First-principles data

[r²SCAN] non-crystalline Co71Ti15B14 (remark: a learned potential made the glass): specific heat capacity in the harmonic approximation at 100 K = 0.237 J/g·K, specific heat capacity in the harmonic approximation at 150 K = 0.330 J/g·K, specific heat capacity in the harmonic approximation at 200 K = 0.382 J/g·K, specific heat capacity in the harmonic approximation at 250 K = 0.414 J/g·K, specific heat capacity in the harmonic approximation at 300 K = 0.435 J/g·K, specific heat capacity in the harmonic approximation at 400 K = 0.458 J/g·K
[r2SCAN+rVV10] C93H7 glass (density 2.508 g/cm³) (remark: a learned potential made the glass): specific heat capacity in the harmonic approximation at 500 K = 1.30 J/g·K, specific heat capacity in the harmonic approximation at 600 K = 1.49 J/g·K
[r2SCAN+rVV10] Ga30Ge25Se33Te12 glass (remark: a learned potential made the glass): specific heat capacity in the harmonic approximation at 100 K = 0.213 J/g·K, specific heat capacity in the harmonic approximation at 150 K = 0.257 J/g·K, specific heat capacity in the harmonic approximation at 200 K = 0.277 J/g·K, specific heat capacity in the harmonic approximation at 250 K = 0.288 J/g·K, specific heat capacity in the harmonic approximation at 300 K = 0.295 J/g·K, specific heat capacity in the harmonic approximation at 400 K = 0.301 J/g·K
[r2SCAN+rVV10] 89.5TiO2-5.3Bi2O3-5.3WO3 glass (mol%) (remark: a learned potential made the glass): specific heat capacity in the harmonic approximation at 500 K = 0.644 J/g·K, specific heat capacity in the harmonic approximation at 600 K = 0.668 J/g·K
[r2SCAN+rVV10] amorphous Ti46Ge33Ta21 oxide (remark: a learned potential made the glass): specific heat capacity in the harmonic approximation at 500 K = 0.573 J/g·K, specific heat capacity in the harmonic approximation at 600 K = 0.597 J/g·K
[r2SCAN+rVV10] 51TiO2-49MgO glass (mol%) (remark: a learned potential made the glass): specific heat capacity in the harmonic approximation at 500 K = 0.910 J/g·K, specific heat capacity in the harmonic approximation at 600 K = 0.944 J/g·K
[r2SCAN+rVV10] amorphous Si51B49 oxide (remark: a learned potential made the glass; the cells have voids): specific heat capacity in the harmonic approximation at 500 K = 1.07 J/g·K, specific heat capacity in the harmonic approximation at 600 K = 1.15 J/g·K
[r²SCAN] non-crystalline W61Ni39 (remark: a learned potential made the glass; some cells are partly ordered): specific heat capacity in the harmonic approximation at 100 K = 0.120 J/g·K, specific heat capacity in the harmonic approximation at 150 K = 0.149 J/g·K, specific heat capacity in the harmonic approximation at 200 K = 0.163 J/g·K, specific heat capacity in the harmonic approximation at 250 K = 0.170 J/g·K, specific heat capacity in the harmonic approximation at 300 K = 0.174 J/g·K, specific heat capacity in the harmonic approximation at 400 K = 0.179 J/g·K
[r²SCAN] amorphous Co52Fe33B15 (remark: a learned potential made the glass): specific heat capacity in the harmonic approximation at 100 K = 0.233 J/g·K, specific heat capacity in the harmonic approximation at 150 K = 0.325 J/g·K, specific heat capacity in the harmonic approximation at 200 K = 0.379 J/g·K, specific heat capacity in the harmonic approximation at 250 K = 0.411 J/g·K, specific heat capacity in the harmonic approximation at 300 K = 0.432 J/g·K, specific heat capacity in the harmonic approximation at 400 K = 0.456 J/g·K
[r2SCAN+rVV10] amorphous As31Ge12Sb9Se48 (remark: a learned potential made the glass): specific heat capacity in the harmonic approximation at 100 K = 0.214 J/g·K, specific heat capacity in the harmonic approximation at 150 K = 0.256 J/g·K, specific heat capacity in the harmonic approximation at 200 K = 0.276 J/g·K, specific heat capacity in the harmonic approximation at 250 K = 0.287 J/g·K, specific heat capacity in the harmonic approximation at 300 K = 0.293 J/g·K, specific heat capacity in the harmonic approximation at 400 K = 0.300 J/g·K
[r2SCAN+rVV10] Sb18Se82 glass (remark: a learned potential made the glass): specific heat capacity in the harmonic approximation at 100 K = 0.216 J/g·K, specific heat capacity in the harmonic approximation at 150 K = 0.249 J/g·K, specific heat capacity in the harmonic approximation at 200 K = 0.264 J/g·K, specific heat capacity in the harmonic approximation at 250 K = 0.272 J/g·K, specific heat capacity in the harmonic approximation at 300 K = 0.276 J/g·K, specific heat capacity in the harmonic approximation at 400 K = 0.281 J/g·K
[r2SCAN+rVV10] Ge24Se55Te21 glass (remark: a learned potential made the glass): specific heat capacity in the harmonic approximation at 500 K = 0.279 J/g·K, specific heat capacity in the harmonic approximation at 600 K = 0.281 J/g·K